Q: What does r2SCAN+U give for orthorhombic Mn<sub>2</sub>Ca<sub>4</sub>O<sub>7</sub> (Cmce)?
A: The vibrational entropy at 50 K is 13 J/(mol K), the vibrational entropy at 100 K is 58 J/(mol K), the vibrational entropy at 200 K is 170 J/(mol K), the vibrational entropy at 298 K is 265 J/(mol K), the vibrational entropy at 600 K is 465 J/(mol K) and the vibrational entropy at 1000 K is 624 J/(mol K).

Q: What does r2SCAN give for rhombohedral AmNaS<sub>2</sub> (R-3m)?
A: The energy above the hull (EAH) is 0.0 meV atom⁻¹, the cohesion energy is 4.16 eV/atom, the electronic DOS g(E<sub>F</sub>) is 0.57 per eV per atom, the band-structure Sommerfeld coefficient γ<sub>band</sub> is 5.36 mJ/(mol K²), the density is 5.79 g/cm³ and the spin-orbit-corrected formation energy per atom is -1.882 eV/atom.

Task: estimate the PBEsol+DMFT result for orthorhombic Pd<sub>7</sub>Pt<sub>3</sub> (Amm2).
Answer: electronic specific-heat coefficient γ 46.21 mJ/(mol K²)

Q: What does PET-OMAD-S (machine-learned potential) give for hexagonal Hf<sub>2</sub>TiB<sub>6</sub> (P6/mmm)?
A: The lowest q = 0 optical phonon frequency ν<sub>opt</sub> (minus sign if imaginary) is 175.8 1/cm, the mean linear thermal expansivity at 300 K is 5.928 ppm/°C, the Grüneisen parameter at 300 K is 1.418, the heat capacity at 300 K under constant pressure is 146.25 J/(mol K) and the entropy (298.15 K) is 118.80 J/(mol K).

Q: What does PET-OMAD-S (machine-learned potential) give for fluorite calcium difluoride (CaF2) (initial structure: fluorite)?
A: The lowest q = 0 optical phonon frequency ν<sub>opt</sub> (minus sign if imaginary) is 250.1 1/cm, the mean linear thermal expansivity at 300 K is 19.35 ppm/°C, the Grüneisen parameter at 300 K is 1.767, the heat capacity at 300 K under constant pressure is 67.83 J/(mol K) and the entropy (298.15 K) is 69.48 J/(mol K).
Experiment gives it a linear thermal expansion coefficient of 18.7 10⁻⁶/K, a Grüneisen parameter of 1.7 (fluorite), a heat capacity of 67.03 J/(mol K) and a standard entropy of 68.87 J/(mol K) (fluorite, 298 K).

Task: estimate the r2SCAN result for orthorhombic Mo<sub>3</sub>V<sub>13</sub> (Amm2).
Answer: energy above the hull (EAH) 19 meV atom⁻¹, cohesion energy 4.90 eV/atom, electronic DOS g(E<sub>F</sub>) 1.35 per eV per atom, band-structure Sommerfeld coefficient γ<sub>band</sub> 50.9 mJ/(mol K²) and density 7.22 g/cm³

Q: What does r2SCAN give for BaPdZn2Ga (P4/mmm)?
A: The energy above the hull (EAH) is 121 meV atom⁻¹, the cohesion energy is 2.77 eV/atom, the electronic DOS g(E<sub>F</sub>) is 0.60 per eV per atom, the band-structure Sommerfeld coefficient γ<sub>band</sub> is 7.05 mJ/(mol K²) and the density is 6.33 g/cm³.

Q: What does r2SCAN give for MnNi2AuN (P4/mmm)?
A: The energy above the hull (EAH) is 0.0 meV atom⁻¹, the cohesion energy is 4.42 eV/atom, the electronic DOS g(E<sub>F</sub>) is 0.42 per eV per atom, the band-structure Sommerfeld coefficient γ<sub>band</sub> is 4.95 mJ/(mol K²), the density is 10.97 g/cm³ and the spin-orbit-corrected formation energy per atom is -0.275 eV/atom.

Task: estimate the r2SCAN result for hexagonal GaMnSm<sub>3</sub>S<sub>7</sub> (P6<sub>3</sub>).
Answer: C<sub>V</sub>,m at 50 K 76 J/(mol K), C<sub>V</sub>,m at 100 K 169 J/(mol K), C<sub>V</sub>,m at 200 K 251 J/(mol K), C<sub>V</sub>,m at 298 K 275 J/(mol K), C<sub>V</sub>,m at 600 K 293 J/(mol K) and C<sub>V</sub>,m at 1000 K 296 J/(mol K)

Task: estimate the r2SCAN+rVV10, harmonic, at constant volume result for tetragonal HgBa<sub>2</sub>Te<sub>2</sub> (P4/nmm).
Answer: lattice specific heat at 298 K in the harmonic approximation (r2SCAN) 123.5 J/(mol K)

Task: estimate the PBEsol+DMFT result for tetragonal Ni<sub>5</sub>SbTe<sub>2</sub> (I4/mmm) (under 4 GPa pressure).
Answer: electronic specific-heat coefficient γ 17.096 mJ/(mol K²)

Q: What does r2SCAN give for cubic SnPdNiTi (F-43m)?
A: The energy above the hull (EAH) is 102 meV atom⁻¹, the cohesion energy is 4.65 eV/atom, the electronic DOS g(E<sub>F</sub>) is 0.58 per eV per atom, the band-structure Sommerfeld coefficient γ<sub>band</sub> is 5.52 mJ/(mol K²), the density is 8.98 g/cm³ and the spin-orbit-corrected formation energy per atom is -0.472 eV/atom.